First-principles data

| crystal | space group | method | result |
|---|---|---|---|
| orthorhombic FeSi2 | Pnma | r²SCAN | magnetic moment 0.00 μB per formula unit |
| orthorhombic Rb2TiO3 | Cmce | r2SCAN+U | net magnetic moment 0.00 μB/formula unit |
| In2SiF6 | Fm-3m | r2SCAN+rVV10 | magnetic moment per formula unit 0.00 μB |
| monoclinic Ge2V2O7 | C2/c | r2SCAN+U | total spin moment 0.00 μB/formula unit |